DFT results

[GGA-PBE] rhombohedral KNdO2 (R-3m, #166) (remark: other calculations of this phase find no net moment): magnetic moment per formula unit = 3.0 μB
[r²SCAN] MgZr6Sn (P-6m2): magnetic moment per formula unit = 0.00 μB
[r2SCAN+rVV10] orthorhombic strontium bromoiodide (SrIBr) (Pnma, #62): magnetic moment per formula unit = 0.00 μB
[r²SCAN] tetragonal Hf2Pd3AgIn2 (P-4m2, #115): magnetic moment per formula unit = 0.00 μB
[LDA] KNp2S6 (Immm) (remark: another spin order may be lower): magnetic moment per formula unit = 7.00 μB
[r²SCAN] trigonal SrZn2SbAs (P3m1, #156): magnetic moment per formula unit = 0.00 μB
[GGA-PBE] rhombohedral CaNi2Pt (R-3m, #166): magnetic moment per formula unit = 0.79 μB
[PBEsol+SOC] tetragonal MnCo3Fe2Ni2 (P-4m2, #115) (remark: not the ground state): magnetic moment per formula unit = 10.96 μB
[r²SCAN] hexagonal lead metatantalate (PbTa2O6) (P63/mcm, #193): magnetic moment per formula unit = 0.00 μB
[r2SCAN+rVV10] orthorhombic NaLaSiSe4 (P212121, #19): magnetic moment per formula unit = 0.00 μB
[r2SCAN+rVV10] cuprite red copper oxide: magnetic moment per formula unit = 0.00 μB
[HSE06] tetragonal MgAs2O4 (P42/mbc, #135): magnetic moment per formula unit = 0.00 μB
[HSE06] Sr4V4O11 (C2/m): magnetic moment per formula unit = 0.00 μB
[r²SCAN] rhombohedral InGaTe2 (R3m, #160): magnetic moment per formula unit = 0.00 μB
[r2SCAN+rVV10] tetragonal BaPt2P2 (P4/mmm, #123): magnetic moment per formula unit = 0.00 μB
[r2SCAN+U] CsFeF4 (P4/mbm): magnetic moment per formula unit = 0.00 μB
[r²SCAN] tetragonal CaMnPt6Al2 (I4/mmm, #139): magnetic moment per formula unit = 0.00 μB
[r²SCAN] Zr4N (Cmce): magnetic moment per formula unit = 0.00 μB
[r²SCAN] ScFe2Ge (I4/mmm): magnetic moment per formula unit = 4.89 μB
[r²SCAN] monoclinic Zn35MoO36 (Cm, #8): magnetic moment per formula unit = 3.00 μB
[r²SCAN] UPtAs (P3m1): magnetic moment per formula unit = 2.72 μB
[r²SCAN] cubic dihafnium nitride (Hf2N) (Fd-3m, #227): magnetic moment per formula unit = 0.00 μB
[r2SCAN+U] cubic LiBa2OsO6 (Fm-3m, #225): magnetic moment per formula unit = 1.0 μB
[GGA-PBEsol] LaPd5 (P6/mmm): magnetic moment per formula unit = 0.00 μB